Zr8MnGa2 (Immm) | r2SCAN meta-GGA | density of states at the Fermi energy 0.69 per eV per atom
Zn7Ga5 (C2/m) | r2SCAN meta-GGA | density of states at the Fermi energy 0.27 per eV per atom